Calculated properties

B2 N3 Sc1 (space group #155) | rVV10 | unit cell volume (hexagonal axes) 398.2 Å³ | number of atoms in the cell 36
As4 Co4 Cs1 Na1 (space group #123) | GGA-PBEsol | conventional cell volume 184.8 Å³ | number of atoms in the cell 10 | volume per atom 18.48 Å³
Al1 Ga1 Ir4 Mn2 (space group #123) | LDA | unit cell volume 105.5 Å³ | number of atoms in the cell 8 | volume per atom 13.19 Å³
Li2TaVO6 (space group R-3) | MACE-MPA-0 (machine-learned potential) | volume of the conventional unit cell (hexagonal axes, Z = 3) 308.5 Å³ | volume per atom 10.28 Å³
BiNbO4 (space group P2/c) | r²SCAN | cell volume (12 atoms) 158.6 Å³ | volume per atom 13.22 Å³
Ba4 Bi2 Ca1 N2 Sr1 (space group #65) | r²SCAN | unit cell volume 631.8 Å³ | number of atoms in the cell 20
NbW7 (space group Cmmm) | GFN1-xTB (tight binding) | volume of the conventional unit cell 271.0 Å³ | number of atoms in the cell 16
Bi1 Nb1 Zr6 (space group #38) | vdW-DF3-opt2 | conventional cell volume (Z = 2) 352.6 Å³
In1 Mg5 Pt6 (space group #71) | GGA-PBEsol | volume of the conventional unit cell (Z = 2) 375.8 Å³ | volume per atom 15.66 Å³
CuGaSnSe4 (space group I-4) | r2SCAN+rVV10 | conventional cell volume (Z = 2) 343.7 Å³
As4 S1 Sc6 Te1 (space group #12) | r²SCAN | unit-cell volume 499.9 Å³ | number of atoms in the cell 24
WAu (space group Pm-3m) | r²SCAN | unit cell volume 33.18 Å³ | number of atoms in the cell 2
BeGa2O4 (space group P21/m) | PET-OMat-S+D3(BJ) (machine-learned potential) | unit cell volume 160.6 Å³ | number of atoms in the cell 14
La6 N2 Sn3 (space group #139) | MACE-MPA-0 (machine-learned potential) | volume of the conventional unit cell 651.3 Å³ | number of formula units Z 2
Ge2ClF5 (space group I4mm) | SCAN0 | unit cell volume (Z = 2) 286.5 Å³ | volume per atom 17.91 Å³
Pt1 S1 (space group #186) | GGA-PBEsol | unit cell volume (4 atoms) 72.05 Å³
Se2 Si1 (space group #82) | HSE | unit cell volume (Z = 14) 1929 Å³ | volume per atom 45.93 Å³
Ir1 Ni5 Ta1 W1 (space group #38) | MACE-MPA-0 (machine-learned potential) | cell volume 202.3 Å³ | number of atoms in the cell 16
SiWO4 (space group Cmmm) | GGA-PBE | unit-cell volume (Z = 2) 114.5 Å³
Hf1 N3 Ti1 Zr1 (space group #44) | HSE | volume of the conventional unit cell 132.1 Å³ | number of formula units Z 2
zinc blende BP (space group #216) | WC | cell volume V 92.59 Å³ | number of formula units Z 4
Hg8 S3 Se3 Te2 (space group #156) | GGA-PBE | cell volume 493.3 Å³ | number of formula units Z 1
Cr2 Hf1 In1 (space group #123) | AM05 (remark: not the ground state) | cell volume (Z = 1) 65.86 Å³
Al1 In5 N4 Sb2 (space group #156) | HSE | unit-cell volume 228.6 Å³ | number of atoms in the cell 12